First-principles data

ScAlO₃ in P2₁/m, #11, under biaxial strain of -1.5% in the (100) plane by DFT-r2SCAN → lowest q = 0 optical phonon frequency ν_opt (minus sign if imaginary) 121.7 cm⁻¹, relative permittivity ε_r (electronic contribution, averaged over directions) 3.318, orientationally averaged refractive index in the long-wavelength limit 1.822